| crystal | space group | theory | remark | magnetic moment per formula unit [μB] |
|---|---|---|---|---|
| SnZr2Sc | P4/mmm, tetragonal | r²SCAN | the magnetic order is undecided | 0.00 |
| Cs2NaMoF6 | Fm-3m | mBEEF | other calculations of this phase find no net moment | 3.0 |